DFT results

Within r2SCAN+rVV10, MgCdIn2 (P4/mmm) is found to have a spin polarization P of the electric current (P < 0 for minority spin) of 0.00 %, a √⟨v_F²⟩ of 14.38 10⁵ m/s, a minimum plasma energy ħω_p over all directions of 9.02 eV, a resistivity–mean free path product of 8.2 10⁻¹⁶ Ω m², a ρλ along the best axis of 7.8 10⁻¹⁶ Ω m² and a ρ_0λ along the worst transport axis of 9.0 10⁻¹⁶ Ω m².
Within r2SCAN+rVV10, RhO2 (I4/m) is found to have a spin polarization P of the electric current (P < 0 for minority spin) of 0.00 %, a √⟨v_F²⟩ of 1.40 10⁵ m/s, a minimum plasma energy ħω_p over all directions of 0.80 eV, a resistivity–mean free path product of 67.0 10⁻¹⁶ Ω m², a ρλ along the best axis of 39.9 10⁻¹⁶ Ω m² and a ρ_0λ along the worst transport axis of 101.5 10⁻¹⁶ Ω m².